Calculated properties

1. AlInNi<sub>2</sub> [P4/mmm, #123]: r²SCAN average Ni Bader charge -1.09 e, average In Bader charge 0.32 e, average Al Bader charge 1.86 e
2. Ga<sub>2</sub>Au<sub>8</sub>Mn [C2/m, #12]: r²SCAN net magnetic moment μ 0.00 μ_B/atom
3. Mg<sub>2</sub>Y<sub>13</sub> [P-1, #2]: r²SCAN formation energy per atom 0.03 eV atom⁻¹
4. benitoite-type MgKP<sub>3</sub>O<sub>9</sub>: r²SCAN NLO coefficient d<sub>powder</sub> 0.16 pm/V, largest nonlinear optical coefficient d with fundamental and second harmonic polarised in the same direction 0.23 pm/V, Miller coefficient 0.067 pm/V